Computed values

formula & symmetry & theory & result \\
\hline
ZnPo & Fm$\bar{3}$m & HSE & cell volume V 207.6 Å³; number of formula units Z 4 \\
MgCdO2 & R3m & GGA-PBEsol & cell volume V (hexagonal axes) 166.9 Å³; number of formula units Z 3 \\